monoclinic BaMnAlF7 (C2/c) was studied in r2SCAN+U, where its elastic constant (C46) equals -5.1 GPa. Within DFT (r2SCAN), cubic YZrIr4 (F-43m) is found to have an elastic constant (C11) of 352 GPa, an elastic constant (C12) of 181 GPa and an elastic constant (C44) of 134 GPa. Ca3Cu2Si3 (Cmcm) was studied in DFT (r2SCAN), where its elastic constant (C44) equals 40.4 GPa, its elastic constant (C55) equals 50.6 GPa and its elastic constant (C66) equals 36.1 GPa. Within DFT (r2SCAN), monoclinic Ca2BiIrO6 (P2_1/c) is found to have an elastic constant (C44) of 49.2 GPa, an elastic constant (C55) of 33.1 GPa, an elastic constant (C66) of 64.1 GPa, an elastic constant (C15) of 1.6 GPa, an elastic constant (C25) of 20.3 GPa and an elastic constant (C35) of -13.2 GPa. Within DFT (r2SCAN), orthorhombic Mg6Pd (Cmcm) is found to have an elastic constant (C44) of 39.5 GPa, an elastic constant (C55) of 19.2 GPa and an elastic constant (C66) of 31.5 GPa. Within r2SCAN+rVV10, rhombohedral As2TeSe2 (R-3m) is found to have an elastic constant (C11) of 106 GPa, an elastic constant (C12) of 30.3 GPa, an elastic constant (C13) of 21.8 GPa, an elastic constant (C33) of 39.1 GPa, an elastic constant (C44) of 21.5 GPa and an elastic constant (C14) of -9.7 GPa. monoclinic Ba2Mg3Ag2 (C2/m) was studied in DFT (r2SCAN), where its elastic constant (C46) equals 2.2 GPa. Ag2VF8 (C2/m) was studied in r2SCAN+rVV10, where its elastic constant (C11) equals 98.7 GPa, its elastic constant (C12) equals 23.7 GPa, its elastic constant (C13) equals 60.6 GPa, its elastic constant (C22) equals 77.6 GPa, its elastic constant (C23) equals 11.0 GPa and its elastic constant (C33) equals 135 GPa. cubic La6Ni6P17 (I-43m) was studied in DFT (r2SCAN), where its elastic constant (C11) equals 209 GPa, its elastic constant (C12) equals 55.2 GPa and its elastic constant (C44) equals 57.1 GPa. Within DFT (r2SCAN), Sr2CuGe2Si (Fmmm) is found to have an elastic constant (C11) of 158 GPa, an elastic constant (C12) of 20.0 GPa, an elastic constant (C13) of 35.1 GPa, an elastic constant (C22) of 101 GPa, an elastic constant (C23) of 19.4 GPa and an elastic constant (C33) of 157 GPa. Within DFT (r2SCAN), cubic NbCoZn2 (F-43m) is found to have an elastic constant (C11) of 185 GPa, an elastic constant (C12) of 136 GPa and an elastic constant (C44) of 90.5 GPa. Within DFT (r2SCAN), Cr2Pd9Cu (P4/mmm) is found to have an elastic constant (C11) of 215 GPa, an elastic constant (C12) of 147 GPa, an elastic constant (C13) of 150 GPa, an elastic constant (C33) of 212 GPa, an elastic constant (C44) of 81.6 GPa and an elastic constant (C66) of 81.4 GPa. Within DFT (r2SCAN), Y2Mg3In3 (Pmmm) is found to have an elastic constant (C11) of 93.1 GPa, an elastic constant (C12) of 24.7 GPa, an elastic constant (C13) of 49.7 GPa, an elastic constant (C22) of 95.4 GPa, an elastic constant (C23) of 35.9 GPa and an elastic constant (C33) of 88.1 GPa. Within DFT (r2SCAN), orthorhombic Y2AuN (Cmcm) is found to have an elastic constant (C11) of 169 GPa, an elastic constant (C12) of 70.9 GPa, an elastic constant (C13) of 56.6 GPa, an elastic constant (C22) of 188 GPa, an elastic constant (C23) of 95.0 GPa and an elastic constant (C33) of 206 GPa. Within DFT (r2SCAN), Cs2B12Cl12 (R-3) is found to have an elastic constant (C11) of 13.4 GPa, an elastic constant (C12) of 6.5 GPa, an elastic constant (C13) of 3.9 GPa, an elastic constant (C33) of 8.2 GPa, an elastic constant (C44) of 3.3 GPa and an elastic constant (C14) of -0.9 GPa. Within DFT (r2SCAN), monoclinic Ti4Ir2In5 (P2/m) is found to have an elastic constant (C44) of 73.5 GPa, an elastic constant (C55) of 45.8 GPa, an elastic constant (C66) of 71.2 GPa, an elastic constant (C15) of -20.1 GPa and an elastic constant (C35) of 3.1 GPa. Within r2SCAN+U, monoclinic SrTi4O8 (C2/m) is found to have an elastic constant (C11) of 255 GPa, an elastic constant (C12) of 59.9 GPa, an elastic constant (C13) of 25.0 GPa, an elastic constant (C22) of 262 GPa, an elastic constant (C23) of 34.8 GPa and an elastic constant (C33) of 115 GPa. cubic Mg2Hg2OF6 (Fd-3m) was studied in DFT (r2SCAN), where its elastic constant (C11) equals 164 GPa, its elastic constant (C12) equals 82.5 GPa and its elastic constant (C44) equals 38.0 GPa. Within DFT (r2SCAN), LaGe (Cmcm) is found to have an elastic constant (C44) of 29.2 GPa, an elastic constant (C55) of 71.5 GPa and an elastic constant (C66) of 38.3 GPa. Within r2SCAN+U, orthorhombic V4O9 (Pnma) is found to have an elastic constant (C11) of 127 GPa, an elastic constant (C12) of 78.6 GPa, an elastic constant (C13) of 91.6 GPa, an elastic constant (C22) of 294 GPa, an elastic constant (C23) of 93.5 GPa and an elastic constant (C33) of 154 GPa. Within r2SCAN+rVV10, monoclinic C14H11O4Rb (C2/c) is found to have an elastic constant (C46) of -0.1 GPa. Within DFT (r2SCAN), hexagonal Ba4Zn3F14 (P-62m) is found to have an elastic constant (C11) of 107 GPa, an elastic constant (C12) of 51.1 GPa, an elastic constant (C13) of 55.0 GPa, an elastic constant (C33) of 98.8 GPa and an elastic constant (C44) of 28.7 GPa. Within DFT (r2SCAN), maghrebite (MgAl2(AsO4)2(OH)2·8H2O) is found to have an elastic constant (C45) of 0.2 GPa, an elastic constant (C46) of 1.8 GPa and an elastic constant (C56) of -2.6 GPa. Within DFT (r2SCAN), rhombohedral Ca2LaNi2Pt7 (R-3m) is found to have an elastic constant (C11) of 265 GPa, an elastic constant (C12) of 122 GPa, an elastic constant (C13) of 95.9 GPa, an elastic constant (C33) of 270 GPa, an elastic constant (C44) of 53.1 GPa and an elastic constant (C14) of 11.4 GPa. Within DFT (r2SCAN), Sc4C2F (R-3m) is found to have an elastic constant (C11) of 224 GPa, an elastic constant (C12) of 67.1 GPa, an elastic constant (C13) of 34.9 GPa, an elastic constant (C33) of 160 GPa, an elastic constant (C44) of 28.3 GPa and an elastic constant (C14) of 0.7 GPa. Ti3SnN (Cmcm) was studied in DFT (r2SCAN), where its elastic constant (C44) equals 55.8 GPa, its elastic constant (C55) equals 96.2 GPa and its elastic constant (C66) equals 102 GPa. Within r2SCAN+rVV10, monoclinic NH4Zn(NH3)PO4 (P2_1/c) is found to have an elastic constant (C44) of 14.6 GPa, an elastic constant (C55) of 21.9 GPa, an elastic constant (C66) of 19.5 GPa, an elastic constant (C15) of -0.8 GPa, an elastic constant (C25) of -5.1 GPa and an elastic constant (C35) of 5.4 GPa. La2Rh3IrGe4 (P-4m2) was studied in DFT (r2SCAN), where its elastic constant (C11) equals 230 GPa, its elastic constant (C12) equals 98.8 GPa, its elastic constant (C13) equals 89.6 GPa, its elastic constant (C33) equals 167 GPa, its elastic constant (C44) equals 83.2 GPa and its elastic constant (C66) equals 100 GPa. Within DFT (r2SCAN), orthorhombic SrNi2B2 (Cmcm) is found to have an elastic constant (C44) of 11.6 GPa, an elastic constant (C55) of 3.4 GPa and an elastic constant (C66) of 137 GPa. Within DFT (r2SCAN), monoclinic Zn2GeAs3 (Cc) is found to have an elastic constant (C46) of -4.6 GPa. Sr2ZrRh4Sb3 (P-4m2) was studied in DFT (r2SCAN), where its elastic constant (C11) equals 150 GPa, its elastic constant (C12) equals 73.7 GPa, its elastic constant (C13) equals 93.7 GPa, its elastic constant (C33) equals 153 GPa, its elastic constant (C44) equals 35.1 GPa and its elastic constant (C66) equals 49.3 GPa. monoclinic C8H6FNO (P2_1) was studied in r2SCAN+rVV10, where its elastic constant (C11) equals 16.4 GPa, its elastic constant (C12) equals 10.1 GPa, its elastic constant (C13) equals 13.1 GPa, its elastic constant (C22) equals 19.8 GPa, its elastic constant (C23) equals 13.2 GPa and its elastic constant (C33) equals 26.3 GPa.